{"compound": "K3GaH6", "space_group": "Cmc21", "method": "r2SCAN shifted to the HSE06 gap", "refractive index at 589 nm (along a)": 1.69, "refractive index at 589 nm (along b)": 1.69, "refractive index at 589 nm (along c)": 1.68}
{"compound": "ferroelectric perovskite cadmium titanate", "space_group": "Pna2₁", "method": "r2SCAN shifted to the HSE06 gap", "refractive index at 589 nm (along a)": 2.42, "refractive index at 589 nm (along b)": 2.44, "refractive index at 589 nm (along c)": 2.41}
{"compound": "Hg₂TlCs₃Br₈", "space_group": "P3̄m1", "method": "r2SCAN+rVV10 shifted to the HSE06 gap", "refractive index at 589 nm (across c)": 2.02, "refractive index at 589 nm (along c)": 2.14}
{"compound": "LaAcB₂O₆", "space_group": "C2/c", "method": "r2SCAN shifted to the HSE06 gap", "refractive index at 589 nm (at 33° from c)": 1.76, "refractive index at 589 nm (at 54° from a)": 1.83, "refractive index at 589 nm (along b)": 1.83}
{"compound": "Er₃PrNa₄S₈", "space_group": "R3̄m", "method": "r2SCAN shifted to the HSE06 gap", "refractive index at 589 nm (across c)": 2.38, "refractive index at 589 nm (along c)": 2.23}
{"compound": "ZrAg₂Te₃", "space_group": "C2/m", "method": "r2SCAN+rVV10 shifted to the HSE06 gap", "refractive index at 589 nm (along b)": 3.68, "refractive index at 589 nm (at 45° from c)": 3.78, "refractive index at 589 nm (at 42° from a)": 4.32}
{"compound": "MnSiF6·6H2O", "space_group": "P-3", "lab value": "MnSiF6(H2O)6 (phase not stated): refractive index 1.3742 (single crystal, at 589 nm, along c); MnSiF6(H2O)6 (trigonal (I6_1), R-3): refractive index 1.357 (at 589 nm, in the basal plane)", "method": "r2SCAN+U+rVV10 shifted to the HSE06 gap", "refractive index at 589 nm (across c)": 1.38, "refractive index at 589 nm (along c)": 1.40}
{"compound": "GaSe", "space_group": "C2/m", "lab value": "GaSe (phase not stated): refractive index 2.85 (single crystal, at 3000 nm, in the basal plane)", "method": "r2SCAN+rVV10 shifted to the HSE06 gap", "refractive index at 589 nm (nearly perpendicular to the ab plane)": 2.79, "refractive index at 589 nm (along b)": 2.87, "refractive index at 589 nm (at 7° from a)": 3.26}
{"compound": "Cs2RbPaO4", "space_group": "P2/m", "method": "r2SCAN shifted to the HSE06 gap", "refractive index at 589 nm (at 53° from a)": 1.82, "refractive index at 589 nm (along b)": 1.88, "refractive index at 589 nm (at 30° from c)": 1.92}
{"compound": "Y2BiNpO8", "space_group": "Cmmm", "method": "r2SCAN shifted to the HSE06 gap", "refractive index at 589 nm (along a)": 0.00, "refractive index at 589 nm (along b)": 2.14, "refractive index at 589 nm (along c)": 2.77}
{"compound": "Ba₂SiSe₄", "space_group": "P2₁/c", "method": "r2SCAN+rVV10 shifted to the HSE06 gap", "refractive index at 589 nm (at 3° from a)": 2.45, "refractive index at 589 nm (along b)": 2.45, "refractive index at 589 nm (nearly perpendicular to the ab plane)": 2.48}
{"compound": "Ba₂La₃Cu₂CmO₁₀", "space_group": "Amm2", "method": "r2SCAN shifted to the HSE06 gap", "refractive index at 589 nm (along a)": 2.15, "refractive index at 589 nm (along b)": 2.10, "refractive index at 589 nm (along c)": 2.13}
{"compound": "NpPaTlO₆", "space_group": "Imma", "method": "r2SCAN shifted to the HSE06 gap", "refractive index at 589 nm (along a)": 2.10, "refractive index at 589 nm (along b)": 2.06, "refractive index at 589 nm (along c)": 2.10}
{"compound": "RbCdP", "space_group": "P-6m2", "method": "r2SCAN+rVV10 shifted to the HSE06 gap", "refractive index at 589 nm (across c)": 3.12, "refractive index at 589 nm (along c)": 2.35}
{"compound": "C₁₄H₂₁NO₄", "space_group": "P1̄", "method": "r2SCAN+rVV10 shifted to the HSE06 gap", "refractive index at 589 nm (at 53° from c)": 1.54, "refractive index at 589 nm (at 37° from c)": 1.79, "refractive index at 589 nm (at 40° from b)": 2.06}
{"compound": "OsHgAc₂O₈", "space_group": "C2/m", "method": "r2SCAN shifted to the HSE06 gap", "refractive index at 589 nm (along b)": 2.83, "refractive index at 589 nm (at 32° from c)": 2.94, "refractive index at 589 nm (at 37° from a)": 3.26}